Computed values

Q: What does DFT (r2SCAN) give for the Zr-Ni-Zn compound ZrNiZn11 (C2/m)?
A: The bare intraband plasma frequency ħω_p is 4.76 eV, the smallest principal value of unscreened ħω_p is 4.18 eV, the lowest bulk plasmon energy is 13.35 eV, the solar absorptance of an opaque sample is 38 %, the fraction of daylight transmitted by a 10-nm-thick film is 22 % and the width of the hyperbolic region is 0.00 eV.

Task: estimate the DFT (r2SCAN) result for the Co-In-Ga compound CoInGa2 (Cmcm).
Answer: bare intraband plasma frequency ħω_p 4.24 eV, smallest principal value of unscreened ħω_p 3.07 eV, lowest bulk plasmon energy 14.29 eV, solar absorptance of an opaque sample 43 %, fraction of daylight transmitted by a 10-nm-thick film 14 % and width of the hyperbolic region 0.06 eV

Q: What does r2SCAN+rVV10 give for Ca2BiS (calcium bismuth sulfide) (R-3m)?
A: The bare intraband plasma frequency ħω_p is 3.83 eV, the smallest principal value of unscreened ħω_p is 0.17 eV, the lowest bulk plasmon energy is 2.35 eV, the interband threshold energy Eib is 0.71 eV, the energy width of the transparent range above the plasmon is 0.00 eV and the solar absorptance of an opaque sample is 57 %.

Task: estimate the DFT (r2SCAN) result for Zr3Al3C5 (P63/mmc).
Answer: bare intraband plasma frequency ħω_p 3.45 eV, smallest principal value of unscreened ħω_p 0.53 eV, lowest bulk plasmon energy 1.08 eV, interband threshold energy Eib 1.22 eV, energy width of the transparent range above the plasmon 0.14 eV and solar absorptance of an opaque sample 59 %

Task: estimate the DFT (r2SCAN) result for the Er-Pt compound Er5Pt3 (P6_3/mcm).
Answer: bare intraband plasma frequency ħω_p 2.69 eV, smallest principal value of unscreened ħω_p 2.21 eV, lowest bulk plasmon energy 13.18 eV, plasmonic quality factor −ε1/ε2 at 633 nm 0.18, solar absorptance of an opaque sample 41 % and fraction of daylight transmitted by a 10-nm-thick film 26 %

Q: What does DFT (r2SCAN) give for UMo13P9 (P-6m2)?
A: The bare intraband plasma frequency ħω_p is 2.25 eV, the smallest principal value of unscreened ħω_p is 1.72 eV, the solar absorptance of an opaque sample is 40 %, the fraction of daylight transmitted by a 10-nm-thick film is 20 % and the average interband ε₂ between 800 and 2500 nm is 57.

Task: estimate the DFT (r2SCAN) result for the V-W-Mo compound VW4Mo4 (Fmmm).
Answer: bare intraband plasma frequency ħω_p 7.13 eV, smallest principal value of unscreened ħω_p 6.88 eV, lowest bulk plasmon energy 10.91 eV, plasmonic quality factor −ε1/ε2 at 633 nm 0.02, solar absorptance of an opaque sample 36 % and fraction of daylight transmitted by a 10-nm-thick film 17 %

Q: What does DFT (r2SCAN) give for the Ti-Ga-Al compound Ti5GaAl4 (P4/mmm)?
A: The bare intraband plasma frequency ħω_p is 4.86 eV, the smallest principal value of unscreened ħω_p is 4.20 eV, the lowest bulk plasmon energy is 16.95 eV, the solar absorptance of an opaque sample is 44 %, the fraction of daylight transmitted by a 10-nm-thick film is 27 % and the width of the hyperbolic region is 0.00 eV.

Task: estimate the DFT (r2SCAN) result for ZrNi2Ga5 (I4/mmm).
Answer: bare intraband plasma frequency ħω_p 4.38 eV, smallest principal value of unscreened ħω_p 3.39 eV, lowest bulk plasmon energy 15.26 eV, solar absorptance of an opaque sample 43 %, fraction of daylight transmitted by a 10-nm-thick film 19 % and width of the hyperbolic region 0.00 eV

Q: What does DFT (r2SCAN) give for Ba2Ni3As4 (barium nickel arsenide) (Fmmm)?
A: The bare intraband plasma frequency ħω_p is 2.33 eV, the smallest principal value of unscreened ħω_p is 0.50 eV, the lowest bulk plasmon energy is 0.81 eV, the energy width of the transparent range above the plasmon is 0.00 eV, the solar absorptance of an opaque sample is 60 % and the fraction of daylight transmitted by a 10-nm-thick film is 31 %.

Q: What does DFT (r2SCAN) give for Ti2Fe2Rh2InGa (P-4m2)?
A: The bare intraband plasma frequency ħω_p is 2.80 eV, the smallest principal value of unscreened ħω_p is 2.73 eV, the lowest bulk plasmon energy is 14.43 eV, the solar absorptance of an opaque sample is 46 %, the fraction of daylight transmitted by a 10-nm-thick film is 21 % and the width of the hyperbolic region is 0.00 eV.

Task: estimate the DFT (r2SCAN) result for the La-Ni-Pd-In compound La2Ni2Pd5In (P4/mbm).
Answer: bare intraband plasma frequency ħω_p 2.47 eV, smallest principal value of unscreened ħω_p 1.90 eV, lowest bulk plasmon energy 11.01 eV, plasmonic quality factor −ε1/ε2 at 633 nm 0.06, solar absorptance of an opaque sample 43 % and fraction of daylight transmitted by a 10-nm-thick film 23 %